Simulation summary

Compound, Symmetry, System, Method, Remark, Result, expt.
tetragonal AgMg2GaTe4, I-42m, -, r2SCAN+rVV10 and r2SCAN, -, hole Fröhlich coupling constant 0.581; binding energy of the hole polaron 17 meV; effective longitudinal optical phonon frequency 29 meV, -
trigonal InBi4Se7, P-3m1, -2% biaxial strain in the (0001) plane, HSE06+D3(BJ), -, calculated electronic band gap 0.00 eV, -
monoclinic Hf2ZrIr6Pt3, C2/m, "+1.5% biaxial strain in the (001) plane, other dimensions held", r2SCAN, without LO-TO splitting, highest optical phonon frequency at Γ 205 cm-1, -
rhombohedral CuSc3O6, R-3, -, r2SCAN, -, shear modulus G 80 GPa; elastic modulus (E) 208 GPa, -
chalcopyrite CuAlTe2, -, -, HSE06+D3, -, calculated electronic band gap 2.26 eV, "band gap 2.06 eV (chalcopyrite, 300 K)"
TaTeS, P21/m, -, r2SCAN+rVV10, -, first-neighbor distance r(Ta–S) 2.43 angstrom; first-neighbor distance r(Ta–Te) 2.82 angstrom, -
1L-α-In2Se3 (tetrahedral In down)/Pt3Sn(111) interface, -, -, r2SCAN+rVV10, -, unrelaxed interfacial cleavage energy 0.496 J/m2; interlayer spacing at the contact 2.98 angstrom; contact work function 5.14 eV; vacuum-level shift ΔE_vac upon sheet adsorption 0.948 eV, -
Rb2PdP2, Cmcm, at 300 K, r2SCAN+rVV10, -, frequency at 50% cumulative lattice thermal conductivity 37 cm-1; frequency at 90% cumulative lattice thermal conductivity 117 cm-1, -
monoclinic Ca2LaAgS4, P2/m, -, r2SCAN, -, effective mass of electrons in the [101] direction 0.39 m0; effective electron mass in the b direction 0.41 m0; effective electron mass at 2° to the [10−1] direction 9.3 m0, -
Cu3GeO5, P2/m, -, r2SCAN, -, ρ 6.19 g cm⁻³; energy relative to competing phases 17 meV atom⁻¹; cohesive energy (E_coh) 4.41 eV atom⁻¹, -
orthorhombic K2SrInAs2, Pmc2_1, -, r2SCAN+rVV10, -, mean atomic volume 30.2 Å3/atom, -
La2RhPd, Amm2, -, r2SCAN, -, electron-phonon coupling strength λ 0.512; electronic mean free path at room temperature 4.912 nm, -
"amorphous La–Sr–Zr–Hf–O (16.3 at.% La, 14.3 at.% Sr, 6.9 at.% Zr, 3.3 at.% Hf and 59.2 at.% O)", -, -, r2SCAN+rVV10, a learned potential made the glass, Cahill-Watson-Pohl minimum thermal conductivity at room temperature 0.71 W/m-K; Cahill-Pohl lower limit to the thermal conductivity at high T 0.76 W/m-K; longitudinal acoustic (LA) sound velocity v_LA 4.44 km/s; shear wave speed 2.24 km/s, -
tetragonal ScFeCoB2, I-4m2, -, r2SCAN, -, reflectance (λ = 450 nm) 54 %; reflectance (λ = 550 nm) 54 %; reflectance (λ = 633 nm) 59 %; reflectance (λ = 650 nm) 59 %, -
orthorhombic YbCoC2, Amm2, -, r2SCAN, -, calculated band-gap energy (incl. SOC) 0.00 eV, -
tetragonal Ca2Ni4AlP3, P-4m2, -, r2SCAN, -, real part of the dielectric function at 633 nm -2.1; ε_2 at 633 nm 11, -
triclinic C32H30N6O6V2, P-1, -, r2SCAN+rVV10, -, N 2p PDOS per atom integrated over occupied states 3.4; occupied N 2p band center relative to the valence band maximum -5.27 eV; H 1s PDOS per atom integrated over occupied states 0.7; occupied H 1s band center relative to the valence band maximum -6.43 eV; V 3d PDOS per atom integrated over occupied states 3.0; occupied V 3d band center relative to the valence band maximum -3.51 eV, -
CuP4Se3I, Cmce, -, r2SCAN+rVV10, -, ⟨V_Bader⟩(Cu) 14.8 Å^3; ⟨V_Bader⟩(P) 21.0 Å^3; ⟨V_Bader⟩(Se) 30.7 Å^3; ⟨V_Bader⟩(I) 40.5 Å^3, -
monoclinic ordered Cs0.4Li0.6Br, C2/m, -, r2SCAN+rVV10, -, ΔE_hull 7 meV atom⁻¹; cohesive energy (E_coh) 3.24 eV atom⁻¹; ρ 3.75 g cm⁻³, -
trigonal Se, P3121, +3% shear strain between [11-20] and [0001], r2SCAN+D3(BJ), doubtful: it relaxed to a cell whose proportions differ from the given one's by over 8%, lowest photon energy hν with α ≥ 10 μm⁻¹ 1.629 eV; reflectance (589 nm) 34.64 %; refractive index at 589 nm 3.764; imaginary refractive index (589 nm) 0.585; refractive index at 193 nm 1.673; imaginary refractive index (193 nm) 1.163, "unstrained Se (trigonal, class 32, P3121): refractive index 2.737 (single crystal, at 1150 nm, in the basal plane)"
hexagonal SnTe, P6_3/mmc, -, r2SCAN, -, electronic DOS in a window of about ±0.4 eV centered on the Fermi energy 0.187 states/eV per atom, -
tetragonal ordered In0.6Al0.4As, I-4m2, -, r2SCAN, -, mean atomic volume 26.1 Å3/atom, -
rhombohedral Rb2SrSb4O12, R-3, -, r2SCAN+rVV10, -, ρ 5.34 g cm⁻³; energy relative to competing phases 4 meV atom⁻¹; cohesive energy (E_coh) 4.53 eV atom⁻¹, -
tetragonal ZnLuAlS4, I-4, -, PBEsol, -, elastic stiffness coefficient c33 17.04 GPa; elastic stiffness coefficient c44 16.12 GPa; VRH Poisson's ratio 0.324; polycrystalline longitudinal sound velocity 3.169 km/s; polycrystalline shear wave velocity 1.619 km/s; Debye temperature Θ_D from the average sound velocity 196.0 K, -